First-principles data

formula; space group; theory; result
L21 Co₂FeSi; -; LAK; "cell volume (Z = 4) 182.4 Å³; volume per atom 11.40 Å³"
VNbCS; R3m; GGA-PBEsol; "cell volume (hexagonal axes) 148.3 Å³; number of atoms in the cell 12; volume per atom 12.36 Å³"
Na₂SrSnS₄; I-42m; PET-MAD-S 1.6 (machine-learned potential); unit cell volume (Z = 2) 406.1 Å³
GaB; R3m; GGA-PBEsol; "conventional cell volume (hexagonal axes) 143.1 Å³; number of atoms in the cell 12; volume per atom 11.93 Å³"
MgZnO2; Cm; LDA; "unit cell volume 184.2 Å³; number of formula units Z 4; volume per atom 11.51 Å³"
Hg₃Zn₃S₄Te₂; Cm; r²SCANh; volume of the conventional unit cell (Z = 2) 611.7 Å³
SrRuH₃; Pm-3m; r²SCAN; unit-cell volume (Z = 1) 52.70 Å³
ordered AlAs₀.₇₅Sb₀.₂₅; Amm2; vdW-DF-C09; cell volume V (16 atoms) 396.9 Å³
SrCa₃O₄; Pm-3m; r²SCAN; "unit-cell volume 117.7 Å³; number of formula units Z 1; volume per atom 14.71 Å³"
ordered Cd₀.₈Zn₀.₂S; I-4m2; r²SCAN; cell volume (20 atoms) 483.5 Å³
Ge2SnS3; P-3m1; GGA-PBEsol; cell volume (Z = 1) 123.0 Å³
Mg₂CdHgTe₄; P3m1; GGA-PBEsol; "unit-cell volume 271.0 Å³; number of formula units Z 1"
CaPa2N4; Fd-3m; r²SCAN; cell volume V (56 atoms) 981.7 Å³
Sc₃HfSe₅; Cm; r²SCAN+rVV10; cell volume (Z = 2) 387.5 Å³
LuYTi₂O₆; P4/mmm; GGA-PBE; unit cell volume (Z = 1) 116.5 Å³
Pd2Cu; P63/mmc; AM05; "unit cell volume 81.38 Å³; number of atoms in the cell 6"